Formula	Space group	Method	Nearest neighbours (Ni–Ni) [Å]	Nearest neighbours (Ni–Zn) [Å]
orthorhombic Ni3 Zn1	Pmmn	r²SCAN	2.46	2.48